DFT results

| crystal | space group | functional | remark | result | experimental value |
|---|---|---|---|---|---|
| Ca3MoN4 | Pmn21 | HSE06 | - | electronic permittivity 4.70; refractive index 2.17; birefringence 0.044; reflectance below the gap 0.136; electronic polarisability 17.2 Å³ per formula unit | - |
| CaFe3Ti4O12 | R3 | HSE06, on the structure from r²SCAN+U | - | electronic permittivity 5.77 | - |
| Bi2SeS2 | Immm | r²SCAN and r²SCAN+rVV10 | has imaginary modes | electronic permittivity 14.7; refractive index 3.83; birefringence 0.537; reflectance below the gap 0.344; electronic polarisability 28.8 Å³ per formula unit; highest polar longitudinal frequency 263 cm-1 | - |
| trigonal CaPdIrO6 | P-31c | r²SCAN and HSE06 | - | electronic permittivity 7.33; ionic permittivity 7.55; refractive index 2.71; birefringence 0.964; reflectance below the gap 0.212; electronic polarisability 18.7 Å³ per formula unit | - |
| triclinic Sr4Sn4O11 | P1 | HSE06 | - | electronic permittivity 4.71; refractive index 2.17; birefringence 0.144; reflectance below the gap 0.136; electronic polarisability 35.5 Å³ per formula unit | - |
| Ba3Ga10GeO20 | C2/m | HSE06 | - | electronic permittivity 3.29; refractive index 1.81; birefringence 0.028; reflectance below the gap 0.083; electronic polarisability 46.7 Å³ per formula unit | - |
| monoclinic Sb2Te2O7 | C2/m | r²SCAN and r²SCAN+rVV10 | has imaginary modes | electronic permittivity 4.80; refractive index 2.19; birefringence 0.381; reflectance below the gap 0.139; electronic polarisability 23.4 Å³ per formula unit; highest polar longitudinal frequency 784 cm-1 | - |
| Ca3Ge2As4 | P21/c | r²SCAN | - | electronic permittivity 10.37 | - |
| monoclinic SrCrF6 | C2/m | HSE06 | - | electronic permittivity 2.54; refractive index 1.60; birefringence 0.062; reflectance below the gap 0.053; electronic polarisability 8.12 Å³ per formula unit | - |
| tetragonal Cu4TiS4 | I-42m | r²SCAN | - | electronic permittivity 9.14; ionic permittivity 0.92; refractive index 3.02; birefringence 0.009; reflectance below the gap 0.253; electronic polarisability 27.0 Å³ per formula unit | - |
| Cu2WSe4 | I-42m | HSE06 | - | electronic permittivity 6.67; refractive index 2.58; birefringence 0.311; reflectance below the gap 0.195; electronic polarisability 25.7 Å³ per formula unit | - |
| tetragonal LiCuO | I4/mmm | r²SCAN | - | electronic permittivity 5.44; lowest optical vibration at Γ 98 cm⁻¹; highest vibration at Γ, with the longitudinal shift 653 cm⁻¹; lowest polar vibration 328 cm⁻¹; static birefringence 0.402 | - |
| 6H-BaTcO3 | P63/mmc | HSE06 | - | electronic permittivity 6.05; refractive index 2.46; birefringence 0.187; reflectance below the gap 0.178; electronic polarisability 10.2 Å³ per formula unit | - |
| monoclinic BaV2F12 | C2 | HSE06 | - | electronic permittivity 2.40; refractive index 1.55; birefringence 0.004; reflectance below the gap 0.047; electronic polarisability 16.0 Å³ per formula unit | - |
| monoclinic CsZn2AlTe4 | P2/c | HSEsol | - | electronic permittivity 4.78; lowest optical vibration at Γ 27 cm⁻¹; highest vibration at Γ, with the longitudinal shift 350 cm⁻¹ | - |
| chalcopyrite CdSiAs2 | I-42d | HSEsol | - | electronic permittivity 10.68; lowest optical vibration at Γ 52 cm⁻¹; highest vibration at Γ, with the longitudinal shift 417 cm⁻¹ | electronic permittivity = 11.6 (in the basal plane) |
| hexagonal CsSmO2 | P63/mmc | r²SCAN | - | electronic permittivity 3.89; ionic permittivity 14.2; refractive index 1.97; birefringence 0.068; reflectance below the gap 0.107; electronic polarisability 9.15 Å³ per formula unit | - |
| BaNiRuO6 | C2 | HSE06 | - | electronic permittivity 6.51; refractive index 2.55; birefringence 0.941; reflectance below the gap 0.191; electronic polarisability 19.7 Å³ per formula unit | - |
| hexagonal Ba4Nb2O9 | P63/m | HSE06 | - | electronic permittivity 3.57; refractive index 1.89; birefringence 0.111; reflectance below the gap 0.095; electronic polarisability 29.3 Å³ per formula unit | - |
| orthorhombic LuCuO3 | Pnma | HSE06 | - | electronic permittivity 6.29; refractive index 2.51; birefringence 0.381; reflectance below the gap 0.185; electronic polarisability 8.24 Å³ per formula unit | - |
| monoclinic CaSbF5 | Cc | r²SCAN | - | electronic permittivity 2.34; ionic permittivity 4.98; refractive index 1.53; birefringence 0.060; reflectance below the gap 0.044; electronic polarisability 8.58 Å³ per formula unit | - |
| tetragonal CuIn5Te8 | P-42m | r²SCAN and r²SCAN+rVV10 | - | electronic permittivity 10.0; ionic permittivity 3.01; refractive index 3.16; birefringence 0.049; reflectance below the gap 0.270; electronic polarisability 85.6 Å³ per formula unit | - |
| rhombohedral CaV(CO3)2 | R-3 | HSE06 | - | electronic permittivity 2.89; refractive index 1.70; birefringence 0.206; reflectance below the gap 0.067; electronic polarisability 10.1 Å³ per formula unit | - |
| SmTiO3 | Pnma | r²SCAN+U and HSE06 | - | electronic permittivity 4.92; ionic permittivity 13.9; refractive index 2.22; birefringence 0.055; reflectance below the gap 0.143; electronic polarisability 8.15 Å³ per formula unit | - |